According to BLYP, Ba on the Sr site (BaSr) in Sr2TiAlO6 (Fm-3m, No. 225) (1 in 8) has a density of states N(E) averaged over approximately EF ± 0.4 eV of 0.493 states/eV per atom.
According to DFT (r2SCAN), Nb2WSi3C6 (P3m1) (+2.25% shear strain between [11-20] and [0001]) has a density of states N(E) averaged over approximately EF ± 0.4 eV of 0.366 states/eV per atom, a strain energy per atom of 1.134 meV per atom and a shear stress component of 1.344 GPa.
According to DFT (PBEsol), triiron boride (I-42m, No. 121) (+3% biaxial strain in the (001) plane) has a density of states N(E) averaged over approximately EF ± 0.4 eV of 0.863 states/eV per atom, a spin polarisation in the vicinity of the Fermi level of -0.17 %, a maximum site-projected spin moment of 1.977 μB, a strain energy per atom of 23.21 meV per atom and a half-trace of the in-plane stress tensor (compression negative) of 12.78 GPa.
According to DFT (LDA), Li on the Mn site (LiMn) in manganese aluminum (Pm-3m, No. 221) (1 in 16) has a density of states N(E) averaged over approximately EF ± 0.4 eV of 0.974 states/eV per atom, a spin polarisation in the vicinity of the Fermi level of -69.06 %, a net magnetic moment of the simulation cell (spin only) of 26.87 μB and a maximum site-projected spin moment of 2.180 μB.
According to r2SCAN+D4, O substituting for N (site 3 of 5) in Ga5AlN5As (Cm) (1 in 15) has a density of states N(E) averaged over approximately EF ± 0.4 eV of 0.069 states/eV per atom.
At the r2SCAN+D3(BJ) level, Nb4SSe6Te (Cm, No. 8) shows a density of states N(E) averaged over approximately EF ± 0.4 eV of 0.646 states/eV per atom.
According to HSE12s, HfZr2BC (C2/c, No. 15) has a density of states N(E) averaged over approximately EF ± 0.4 eV of 0.346 states/eV per atom and an energy relative to the composition-weighted average of HfZr2C2 and HfZr2B2 in their Immm forms of -7.003 meV per atom.
At the DFT (PBEsol) level, Ta3Ti2WRu6 (Imm2, No. 44) shows a density of states N(E) averaged over approximately EF ± 0.4 eV of 0.633 states/eV per atom and an energy relative to the composition-weighted average of Ta5WRu6 and Ti5WRu6 in their Immm forms of 26.55 meV per atom.
At the AM05 level, Ta2TiVFe2 (C2/m, No. 12) shows a density of states N(E) averaged over approximately EF ± 0.4 eV of 1.108 states/eV per atom.
At the r2SCAN+rVV10 level, Sb on the Ge site (SbGe) (site 2 of 4) in Sc2Nb3Ge3 (Amm2, No. 38) (1 in 12) shows a density of states N(E) averaged over approximately EF ± 0.4 eV of 0.501 states/eV per atom.
According to rev-vdW-DF2, Sn5S7 (P-3m1) (+1.6% biaxial strain in the (0001) plane) has a density of states N(E) averaged over approximately EF ± 0.4 eV of 0.414 states/eV per atom and a half-trace of the in-plane stress tensor (compression negative) of 1.079 GPa.
According to GAM, Fe3CoPtNi3 (Pmm2, No. 25) has a density of states N(E) averaged over approximately EF ± 0.4 eV of 0.833 states/eV per atom, a spin polarisation in the vicinity of the Fermi level of -67.82 % and a maximum site-projected spin moment of 3.103 μB.
According to DFT (PBEsol), CoPdPt6Si2Ge2 (P1, No. 1) (2 + 2 superlattice) has a density of states N(E) averaged over approximately EF ± 0.4 eV of 0.344 states/eV per atom.
At the hybrid DFT (HSE06) level, neutral O at an interstitial site (O_i) in FeIr2 (P21/m, No. 11) (24-atom cell) shows a density of states N(E) averaged over approximately EF ± 0.4 eV of 0.538 states/eV per atom, a spin polarisation in the vicinity of the Fermi level of -2.44 %, a net magnetic moment of the simulation cell (spin only) of 1.35 μB and a maximum site-projected spin moment of 3.477 μB.
At the SOGGA level, neutral Al on the Zn site (AlZn) in Cu3ZnAl2 (Imma, No. 74) (24-atom cell) shows a density of states N(E) averaged over approximately EF ± 0.4 eV of 0.211 states/eV per atom.
At the hybrid DFT (HSE06) level, Hf6Co4Cu5Au (Amm2) shows a density of states N(E) averaged over approximately EF ± 0.4 eV of 0.397 states/eV per atom.